DFT results

DFT (r2SCAN) run on Pa4Ge9Si3 [#123] finished: magnetic moment per formula unit = 0.00 μB
r2SCAN+rVV10 run on Cs2MnI6 [#225] (remark: the magnetic order is undecided) finished: total magnetic moment = 3.05 μB/formula unit
DFT (PBE) run on Ta5B4C [#59] finished: net moment per formula unit = 0.00 μB
DFT (PBEsol) run on BaSrTiRuO6 [#216] (remark: another spin order may be lower) finished: net moment per formula unit = 1.97 μB
DFT (r2SCAN) run on Ni4CoSn [#12] (remark: another spin order may be lower) finished: net moment = 3.05 μB per formula unit
DFT (PBE) run on Dy2ReOsB4 [Pmc21] (remark: 4f moments left out) finished: total magnetic moment = 0.00 μB/formula unit
hybrid DFT (HSE06) run on MnPt5 [#65] finished: total magnetic moment = 5.96 μB per formula unit
r2SCAN+rVV10 run on Si2As2O7 [#150] finished: total spin moment per formula unit = 0.00 μB
hybrid DFT (HSE06) run on CdZn(CN2)2 [#24] finished: magnetic moment per formula unit = 0.00 μB
DFT (PBEsol) run on FePdNi [#44] finished: total spin moment = 3.70 μB per formula unit
DFT (r2SCAN) run on TlIn5Hf2(BO3)8 [R-3] finished: net moment per formula unit = 0.00 μB
r2SCAN+rVV10 run on RbNaO [P4/nmm] finished: magnetic moment = 0.00 μB/formula unit
r2SCAN+U run on CrV2SbO8 [#12] finished: net moment = 5.00 μB/formula unit
r2SCAN+rVV10 run on (COS)(CO2)7 [#1] finished: magnetic moment = 0.00 μB/formula unit
r2SCAN+U run on Ca2Ni3F15 [#1] finished: net magnetic moment = 1.0 μB per formula unit
DFT (r2SCAN) run on Y3ZnIn2 [P-3m1] finished: net moment = 0.00 μB/formula unit